First-principles data

Calculations on Ca3Ni2Rh2As4 (P-3m1) with DFT-r2SCAN yield a reflectance dip wavelength of 670 nm and a R at the reflectance dip of 40 %.
With r2SCAN shifted to the HSE06 gap+SOC, we obtain for LiBiZnF6 (P-31c) a n⊥c (λ = 589 nm) of 1.68 and a refractive index nc at 589 nm of 1.69.
Calculations on fairfieldite (Ca2Mn(PO4)2·2H2O) with r2SCAN+U yield a magnetic moment per atom of 0.00 μ_B/atom.
With r2SCAN with HSE06 band edges, we obtain for an interstitial hydrogen atom in Ca2VO4Cl (Pbcm, No. 57) (growth conditions giving the lowest defect formation energy) a formation energy at the VBM for charge state +1 of -1.62 eV, a formation energy at the VBM for charge state 0 of 1.79 eV and a formation energy at the VBM for charge state -1 of 5.81 eV.